Calculated properties

ordered W₀.₅Mo₀.₅Te₂ (space group Pmma, #51) / vdW-DF-cx / conventional cell volume (12 atoms): 296.8 Å³
Hg₃Se₂Te (space group P31m, #157) / r²SCAN / conventional cell volume (12 atoms): 379.6 Å³ / volume per atom: 31.63 Å³
La₅Pd₅Ag₂ (space group C2/m, #12) / r²SCAN / conventional cell volume: 596.2 Å³ / number of formula units Z: 2
Cu₂ZnSnSeTe₃ (space group Cm, #8) / HSE / conventional cell volume: 440.6 Å³ / number of atoms in the cell: 16
SbScF₆ (space group R3̄, #148) / r²SCAN / conventional cell volume (hexagonal axes): 405.9 Å³ / number of formula units Z: 3
NpTa2N4 (space group Cmcm) / r²SCAN / conventional cell volume (28 atoms): 334.6 Å³
Sc₂S (space group P4/nmm, #129) / AM05 / conventional cell volume: 120.3 Å³ / number of atoms in the cell: 6
SnReSe₄ (space group P2/m, #10) / rev-vdW-DF2 / conventional cell volume (6 atoms): 139.2 Å³
monoclinic PbCrO₄ / rev-vdW-DF2 / conventional cell volume (Z = 4): 355.0 Å³
MnIrP (space group P4/nmm, #129) / r2SCAN+rVV10 / conventional cell volume: 85.86 Å³ / number of atoms in the cell: 6
RhCuAl (space group P3̄m1, #164) / GGA-PBEsol / conventional cell volume: 76.77 Å³ / number of atoms in the cell: 6
LaSi₂NbO₈ (space group I4̄, #82) / r2SCAN+rVV10 / conventional cell volume: 254.6 Å³ / number of formula units Z: 2 / volume per atom: 10.61 Å³
Ti₄MnSb₂ (space group I4/mcm, #140) / r²SCAN / conventional cell volume: 534.8 Å³ / number of atoms in the cell: 28
GeSiC (space group Imm2) / PET-OMat-S (machine-learned potential) / conventional cell volume: 173.9 Å³ / number of atoms in the cell: 12
Cu₂SnO₂ (space group C2/c, #15) / r²SCAN / conventional cell volume: 276.5 Å³ / number of atoms in the cell: 20
In3Ga2AsSb4 (space group R3m) / HSE / conventional cell volume (hexagonal axes): 936.9 Å³ / number of atoms in the cell: 30